Computed values

rock-salt thorium monocarbide | PET-MAD (a learned potential that was trained on r2SCAN), at its own relaxed structure and not DFT's | volume of the unit cell: 147.3 Å³ | number of formula units Z: 4
Pd4SiGe in P-6m2 | DFT (PBEsol) | volume of the unit cell: 85.45 Å³ | number of formula units Z: 1 | volume per atom: 14.24 Å³
TaO(PO4) in Pnma | DFT (r2SCAN) | volume of the unit cell (28 atoms): 408.5 Å³
BaSrCd2F8 in Cm | WC | volume of the unit cell: 377.6 Å³ | number of formula units Z: 2
CrNi3Zn2 in P4/mmm | PET-OMat-S (machine-learned potential) | volume of the unit cell: 70.16 Å³ | number of atoms in the cell: 6
Sc2GaN3 in I4/mmm | DFT (LDA) | volume of the unit cell (Z = 2): 125.2 Å³
scandium oxide (Sc2O3) in Fddd | DFT (PBE) | volume of the unit cell: 1039 Å³ | number of formula units Z: 16 | volume per atom: 12.99 Å³
YCo2SiP in I4mm | r2SCAN+rVV10 | volume of the unit cell: 140.1 Å³ | number of formula units Z: 2
GaIn4AsN4 in Cm | PET-OMat-S (machine-learned potential) | volume of the unit cell: 343.2 Å³ | number of formula units Z: 2 | volume per atom: 17.16 Å³
InGa6As5Bi2 in Imm2 | PET-MAD-S 1.6 (machine-learned potential) | volume of the unit cell: 729.1 Å³ | number of atoms in the cell: 28
VAlB in Cmcm | r2SCAN+SOC | volume of the unit cell (Z = 4): 129.8 Å³
W2VS5Te in P3m1 | SCAN+rVV10 | volume of the unit cell: 170.7 Å³ | number of atoms in the cell: 9